Simulation summary

| compound | space group | system | method | remark | result |
|---|---|---|---|---|---|
| ScRh4Si2 | Pnma, orthorhombic | - | r²SCAN | - | elastic stiffness C11 311 GPa; elastic stiffness C12 164 GPa; elastic stiffness C13 179 GPa; elastic stiffness C22 327 GPa; elastic stiffness C23 166 GPa; elastic stiffness C33 298 GPa |
| SrCaZnIn (111) | F-43m, cubic | terminated by Ca over In | r²SCAN | - | electron work function 2.74 eV |
| ZrS2 | Fd-3m | (001) surface, 10.3 Å film | r²SCAN | - | surface electron affinity χ 5.16 eV |
| Re(0001) bonded to rock salt-type TaN(001) | - | - | r2SCAN+rVV10 | - | Young contact angle θ_Y 80.5 °; interface spacing 2.25 Å |
| Pb2IrO6 | Pnnm, orthorhombic | - | r²SCAN | - | magnitude of the Ir spin magnetic moment with spin-orbit coupling 0.45 Bohr magnetons |
| MnTiH6 | R-3m, rhombohedral | - | PBEsol | - | density of states within about 0.2 eV of the Fermi energy 0.300 states/eV per atom; spin polarization P close to the Fermi level -41.59 %; highest spin magnetic moment among all atomic sites 1.509 Bohr magnetons |
| CoNi2Pt4Cu | P4mm, tetragonal | - | r²SCAN | - | Fermi-level DOS including spin-orbit effects 0.85 per eV per atom; cohesive energy including spin-orbit coupling 4.91 eV atom⁻¹ |
| MnPd6Ga2 | C2/m, monoclinic | - | r²SCAN | - | elastic stiffness C44 42.2 GPa; elastic stiffness C55 28.6 GPa; elastic stiffness C66 65.1 GPa; elastic stiffness C15 24.9 GPa; elastic stiffness C25 -0.7 GPa; elastic stiffness C35 -28.6 GPa |
| V2RuN | P63/mmc, hexagonal | - | r²SCAN | - | ε″ (interband, 3 eV) 22; ε″ (interband, 5 eV) 9.4 |
| Zn2SnO4(100) [spinel (110)]/Mg2Si(110) interface | - | - | r2SCAN+rVV10 | - | work of separation 2.37 J m-2; minimum atom–atom distance between film and substrate 1.78 Å |
| CdIn2Se4 | I-42m | electrons | HSE06 with spin–orbit coupling | - | maximum S²σ/τ at 300 K 1.5 ×10¹⁰ W/(m K² s); maximum S²σ/τ at 600 K 4.1 ×10¹⁰ W/(m K² s); maximum S²σ/τ at 900 K 7.4 ×10¹⁰ W/(m K² s) |
| glassy Ta0.56Pb0.44O1.84 | - | - | r2SCAN+rVV10 | a learned potential made the glass | mass density ρ_m 8.041 g cm⁻³; elastic modulus 53.430 GPa; average coordination number of the cations 5.589; mean bond length 2.209 Å; energy of formation ΔE_f -2.530 eV atom⁻¹ |
| Ni2PtCu | I-4m2, tetragonal | - | r²SCAN | - | resistivity × MFP, worst axis 10.9 ×10⁻¹⁶ Ω m²; transport spin polarization 52 % |
| Mg3Zr4 | P63/m, hexagonal | - | PBEsol | - | volume per atom 22.0 Å^3/atom |
| SiC | Imm2 | - | PET-MAD-S 1.6 (machine-learned potential) | - | lowest zone-centre optic mode frequency (negative when imaginary) 284.0 cm⁻¹ |
| RbTmS2(0001) grown on YF3(101) | - | - | r2SCAN+rVV10 with HSE06 band edges | 4f levels left out | barrier height for holes going from the film to the substrate 8.40 eV; barrier height for electrons going from the substrate to the film 1.27 eV |